Simulation summary

## Co₃Ge₂ (space group #187)
SevenNet-l3i5 (machine-learned potential) results
volume of the unit cell (Z = 1): 65.00 Å³

## MgP₄Rh₆ (space group #187)
r²SCAN results
unit-cell volume: 151.0 Å³
number of atoms in the cell: 11

## argentic fluoride (space group #61)
PBE results
cell volume (12 atoms): 184.6 Å³

## CaO₆Zn₅ (space group #156)
r²SCAN results
unit-cell volume: 152.8 Å³
number of atoms in the cell: 12

## Ca₂GeIn₄Si₃ (space group #8)
r²SCAN results
unit cell volume: 491.2 Å³
number of atoms in the cell: 20

## Cu₂IrO₄ (space group #4)
r²SCAN results
unit-cell volume: 433.0 Å³
number of atoms in the cell: 42

## Ag₂Sn₃ (space group #164)
HSEsol results
unit-cell volume (Z = 1): 118.5 Å³

## FeNaO₃ (space group #148)
MACE-MPA-0+D3(BJ) (machine-learned potential) results
cell volume V (hexagonal axes, 30 atoms): 351.3 Å³
volume per atom: 11.71 Å³

## K2Ti2O5 (space group C2/m)
r2SCAN+D3(BJ) results
cell volume (18 atoms): 275.9 Å³

## LiCaAlF6 (space group P-31c)
PBE0 results
volume of the unit cell (18 atoms): 211.0 Å³

## Mo₅W (space group #65)
PBEsol results
unit cell volume (Z = 2): 184.7 Å³

## Co₂Si₆V (space group #164)
MACE-MPA-0 (machine-learned potential) results
conventional cell volume: 123.4 Å³
number of atoms in the cell: 9
volume per atom: 13.71 Å³